SrPb4S5 (Immm) | HSE06 | theoretical minimum vertical gap between the valence and conduction bands: 1.45 eV | theoretical band gap including spin-orbit coupling: 0.86 eV | theoretical minimum direct band gap with spin-orbit coupling: 0.86 eV
LaMgZn2Si2 (P-3m1) | r²SCAN | bare intraband plasma frequency ħω_p: 5.02 eV | lowest bare plasma energy over all polarisations: 3.52 eV | lowest volume plasmon energy Ep: 13.92 eV | solar-weighted absorptance of an optically thick sample: 44 % | light transmittance τv of a 10 nm layer: 22 % | spectral width of the hyperbolic regime: 0.00 eV
cubic MgTiIrRh (F-43m) | HSE06 (remark: without LO-TO splitting) | highest-frequency Γ mode without LO–TO splitting: 350 cm⁻¹
monoclinic AgGa5Se8 (C2), at 600 K | r²SCAN | phonon thermal conductivity in the a direction inside one 100 nm grain: 0.90 W m⁻¹ K⁻¹ | grain-interior phonon thermal conductivity parallel to b at 100 nm grain size: 0.98 W m⁻¹ K⁻¹ | phonon thermal conductivity in the c direction inside one 100 nm grain: 0.86 W m⁻¹ K⁻¹
tetragonal ScCo2NiC (P4/mmm), Vac_C^{×}, 30-atom cell | SOGGA | average DOS within approximately ±0.4 eV of the Fermi level: 0.568 states/eV per atom
ordered Hf0.5Zr0.5O2 (Pc), La_Hf-Si_Hf complex, an ordered alloy | HSE06 (remark: some electrons of La_Hf–Si_Hf(-3) may be the host's own) | metastable (-2/-3) level relative to the valence band maximum: 5.10 eV | metastable (-2/-3) level's depth below the conduction band minimum: 0.49 eV
monoclinic SrZnAl2S5 (P2_1) | r²SCAN | theoretical minimum vertical gap between the valence and conduction bands: 2.78 eV
monoclinic Y2NiPtO6 (P2_1/c) | r²SCAN+U | shear modulus: 72.0 GPa | modulus of elasticity: 192 GPa | Poisson's ratio ν: 0.33 | density: 7.66 g/cm3 | bulk modulus (K): 188 GPa | A^U: 0.36